Computed values

| Formula | Symmetry | System | Method | Result |
|---|---|---|---|---|
| BaYCuTe<sub>2</sub>Se | No. 63 | Fe replacing Cu | r2SCAN+rVV10 with HSE06 band edges | (+/0) thermodynamic transition level above the valence band edge 0.73 eV; (+/0) thermodynamic transition level below the conduction band edge 0.54 eV |
| Mg3Rh3Ga | Cmmm | - | r2SCAN | cell volume per atom 16.2 A^3/atom |